Computed values

tetragonal Be2NiGe [No. 139] was studied in DFT-r2SCAN, where its unit cell volume equals 170.1 Å³, its number of atoms in the cell equals 16 and its volume per atom equals 10.63 Å³.